{"compound": "TiMnO₃", "space_group": "R3c, No. 161", "method": "r2SCAN meta-GGA", "remark": "not the ground state", "energy of formation [eV/atom]": -2.83, "lab value": "TiMnO3 (R-3): formation enthalpy -1354 kJ/mol (298 K)"}
{"compound": "Pn3̄m SiC₂N₄(100)/Pm3̄m BaZrO₃(100) stack", "method": "r2SCAN+rVV10", "shortest distance across [Å]": 1.63, "interface dipole [eV]": 2.60}
{"compound": "C2H2Cs2N10", "space_group": "P212121", "method": "r2SCAN+rVV10", "calculated least direct gap [eV]": 4.36}
{"compound": "CuHf2O5", "space_group": "P-1", "method": "r2SCAN meta-GGA", "calculated least direct gap [eV]": 0.74}
{"compound": "Hg₂Mo₂O₇", "space_group": "P1̄, No. 2", "method": "r2SCAN shifted to the HSE06 gap", "refractive index at 589 nm (at 52° from a)": 2.30, "refractive index at 589 nm (at 9° from b)": 2.44, "refractive index at 589 nm (at 33° from c)": 2.83}
{"compound": "Sr₃YMn₂O₈", "space_group": "Amm2, No. 38", "method": "r2SCAN+U", "states at the Fermi level per eV per atom of its element (Sr 4d)": 0.003, "states at the Fermi level per eV per atom of its element (Y 4d)": 0.006, "states at the Fermi level per eV per atom of its element (Mn 3d)": 0.19, "states at the Fermi level per eV per atom of its element (O 2p)": 0.033}
{"compound": "CsInGa2I8", "space_group": "R-3", "method": "r2SCAN+rVV10", "calculated band gap [eV]": 2.33}
{"compound": "Zn₃FeInO₆", "space_group": "R3m, No. 160", "method": "r2SCAN+U", "bulk over shear modulus": 3.10, "longitudinal sound speed [km/s]": 6.31, "transverse sound speed [km/s]": 3.00, "mean sound speed [km/s]": 3.37, "Debye temperature [K]": 440, "minimum lattice thermal conductivity [W/(m K)]": 1.3}
{"compound": "ZrTiAl₆", "space_group": "I4mm, No. 107", "system": "superlattice with 1/1 periodicity", "method": "DFT-LDA", "transverse speed of sound in a polycrystal [km/s]": 4.827, "elastic Debye temperature [K]": 631.9}
{"compound": "Ca2SnRuO6", "space_group": "P21/c", "method": "r2SCAN meta-GGA", "elastic constant (C11) [GPa]": 259, "elastic constant (C12) [GPa]": 142, "elastic constant (C13) [GPa]": 107, "elastic constant (C22) [GPa]": 295, "elastic constant (C23) [GPa]": 113, "elastic constant (C33) [GPa]": 290}
{"compound": "Al₆P₅As", "space_group": "P4̄m2, No. 115", "system": "ε_[001] = -0.8%, uniaxial", "method": "PET-MAD-S 1.6 (machine-learned potential)", "mean lattice thermal conductivity at 300 K [W/(m K)]": 56.81, "lattice thermal conductivity across the c axis at 300 K [W/(m K)]": 66.56, "lattice thermal conductivity along the c axis at 300 K [W/(m K)]": 37.29, "mean lattice thermal conductivity at 300 K with a single isotope of each element [W/(m K)]": 56.81}
{"compound": "TlAuUS₃", "space_group": "Cmcm, No. 63", "method": "r2SCAN+rVV10 shifted to the HSE06 gap", "refractive index at 589 nm (along a)": 3.19, "refractive index at 589 nm (along b)": 3.21, "refractive index at 589 nm (along c)": 2.98}